Simulation summary

When amorphous Si63Ti25B12 oxide is calculated with r2SCAN+rVV10 (remark: a learned potential made the glass), the c_v (harmonic, 100 K) is 0.270 J/(g K), the c_v (harmonic, 150 K) is 0.414 J/(g K), the c_v (harmonic, 200 K) is 0.536 J/(g K), the c_v (harmonic, 250 K) is 0.637 J/(g K), the c_v (harmonic, 300 K) is 0.722 J/(g K) and the c_v (harmonic, 400 K) is 0.851 J/(g K). When a-Si₀.₆₈B₀.₂₂Mg₀.₁O₁.₇₉ is calculated with r2SCAN+rVV10 (remark: a learned potential made the glass; the cells have voids), the c_v (harmonic, 100 K) is 0.285 J/(g K), the c_v (harmonic, 150 K) is 0.440 J/(g K), the c_v (harmonic, 200 K) is 0.571 J/(g K), the c_v (harmonic, 250 K) is 0.681 J/(g K), the c_v (harmonic, 300 K) is 0.775 J/(g K) and the c_v (harmonic, 400 K) is 0.920 J/(g K). We ran r2SCAN+rVV10 on a-Nb₀.₇₆Hf₀.₂₄O₂.₃₈ (remark: a learned potential made the glass) and found that its c_v (harmonic, 500 K) is 0.490 J/(g K) and its c_v (harmonic, 600 K) is 0.508 J/(g K). We ran r2SCAN+rVV10 on a-Se₅₀Si₃₉Te₁₁ (remark: a learned potential made the glass) and found that its c_v (harmonic, 500 K) is 0.369 J/(g K) and its c_v (harmonic, 600 K) is 0.374 J/(g K). When a-B₀.₈C₀.₂ (1.972 g/cc) is calculated with r2SCAN+rVV10 (remark: a learned potential made the glass), the c_v (harmonic, 500 K) is 1.67 J/(g K) and the c_v (harmonic, 600 K) is 1.81 J/(g K). We ran r2SCAN on Fe₀.₆Ni₀.₂B₀.₂ metallic glass (remark: a learned potential made the glass) and found that its c_v (harmonic, 100 K) is 0.236 J/(g K), its c_v (harmonic, 150 K) is 0.334 J/(g K), its c_v (harmonic, 200 K) is 0.393 J/(g K), its c_v (harmonic, 250 K) is 0.429 J/(g K), its c_v (harmonic, 300 K) is 0.453 J/(g K) and its c_v (harmonic, 400 K) is 0.481 J/(g K). We ran r2SCAN+rVV10 on a-Hf₀.₈₈La₀.₁₂O₁.₉₄ (remark: a learned potential made the glass) and found that its c_v (harmonic, 500 K) is 0.322 J/(g K) and its c_v (harmonic, 600 K) is 0.332 J/(g K). When a-Ti₀.₄₅Zn₀.₃₁Ba₀.₁₅Ta₀.₀₉O₁.₅₈₅ is calculated with r2SCAN+rVV10 (remark: a learned potential made the glass), the c_v (harmonic, 500 K) is 0.552 J/(g K) and the c_v (harmonic, 600 K) is 0.570 J/(g K). When a-Hf₀.₅₃Ti₀.₂₅Si₀.₂₂O₂ is calculated with r2SCAN+rVV10 (remark: a learned potential made the glass), the c_v (harmonic, 500 K) is 0.446 J/(g K) and the c_v (harmonic, 600 K) is 0.465 J/(g K). When a-Ge₃₃S₃₀Se₃₇ is calculated with r2SCAN+rVV10 (remark: a learned potential made the glass), the c_v (harmonic, 100 K) is 0.234 J/(g K), the c_v (harmonic, 150 K) is 0.295 J/(g K), the c_v (harmonic, 200 K) is 0.330 J/(g K), the c_v (harmonic, 250 K) is 0.351 J/(g K), the c_v (harmonic, 300 K) is 0.363 J/(g K) and the c_v (harmonic, 400 K) is 0.377 J/(g K). When a-As₁₆S₈₄ is calculated with r2SCAN+rVV10 (remark: a learned potential made the glass), the c_v (harmonic, 100 K) is 0.341 J/(g K), the c_v (harmonic, 150 K) is 0.437 J/(g K), the c_v (harmonic, 200 K) is 0.500 J/(g K), the c_v (harmonic, 250 K) is 0.540 J/(g K), the c_v (harmonic, 300 K) is 0.566 J/(g K) and the c_v (harmonic, 400 K) is 0.595 J/(g K). We ran r2SCAN+rVV10 on a-Ge₄₅Sb₁₈Te₃₇ (remark: a learned potential made the glass) and found that its c_v (harmonic, 100 K) is 0.187 J/(g K), its c_v (harmonic, 150 K) is 0.214 J/(g K), its c_v (harmonic, 200 K) is 0.226 J/(g K), its c_v (harmonic, 250 K) is 0.233 J/(g K), its c_v (harmonic, 300 K) is 0.236 J/(g K) and its c_v (harmonic, 400 K) is 0.240 J/(g K). When a-Si₀.₇₈B₀.₁₃Ca₀.₀₉OxNy (N/(N+O) = 0.71) is calculated with r2SCAN+rVV10 (remark: a learned potential made the glass), the c_v (harmonic, 100 K) is 0.201 J/(g K), the c_v (harmonic, 150 K) is 0.352 J/(g K), the c_v (harmonic, 200 K) is 0.489 J/(g K), the c_v (harmonic, 250 K) is 0.609 J/(g K), the c_v (harmonic, 300 K) is 0.711 J/(g K) and the c_v (harmonic, 400 K) is 0.866 J/(g K). When amorphous Si67La19Al14 oxide is calculated with r2SCAN+rVV10 (remark: a learned potential made the glass), the c_v (harmonic, 500 K) is 0.728 J/(g K) and the c_v (harmonic, 600 K) is 0.770 J/(g K). We ran r2SCAN+rVV10 on a-Al₀.₆₉Si₀.₂₃Ca₀.₀₈O₁.₅₇₅ (remark: a learned potential made the glass) and found that its c_v (harmonic, 500 K) is 0.987 J/(g K) and its c_v (harmonic, 600 K) is 1.04 J/(g K). When amorphous Ta50Ti30Bi20 oxide is calculated with r2SCAN+rVV10 (remark: a learned potential made the glass), the c_v (harmonic, 100 K) is 0.141 J/(g K), the c_v (harmonic, 150 K) is 0.207 J/(g K), the c_v (harmonic, 200 K) is 0.259 J/(g K), the c_v (harmonic, 250 K) is 0.297 J/(g K), the c_v (harmonic, 300 K) is 0.326 J/(g K) and the c_v (harmonic, 400 K) is 0.363 J/(g K).